Computed values

formula	symmetry	theory	monolayer ionization potential [eV]	vacuum level difference across the freestanding monolayer [eV]	calculated band gap increase from bulk to freestanding monolayer [eV]	2D magnetization M_2D of a freestanding layer [μB per nm²]
Th2SI2	#166	rev-vdW-DF2	3.56	0.00	0.00	0